Calculated properties

La6IrPd5 (Immm) by r2SCAN → distance to the convex hull 73 meV/atom, cohesive energy of the solid 5.04 eV/atom, DOS(E$_{F}$) 0.70 per eV per atom, band-structure Sommerfeld coefficient γ$_{band}$ 19.7 mJ/(mol K²), crystallographic density D$_{x}$ 8.85 g/cm^3, ΔH$_{f}$ (incl. SOC) -0.768 eV/atom
Ti$_{2}$BP (P6$_{3}$/mmc, no. 194) by PBEsol+DMFT → Sommerfeld coefficient 3.280 mJ/(mol K²)